* chalcopyrite LiGaTe2: LDA cell volume V 452.1 Å³, number of formula units Z 4, volume per atom 28.26 Å³
* fcc LaH3: PBEsol unit cell volume (Z = 4) 166.1 Å³, volume per atom 10.38 Å³
* monoclinic AgAl5 (C2/m, No. 12): MACE-MPA-0 (machine-learned potential) unit cell volume 199.7 Å³, number of atoms in the cell 12
* zinc-blende MgSe: HSE06 unit cell volume (Z = 4) 211.4 Å³, volume per atom 26.43 Å³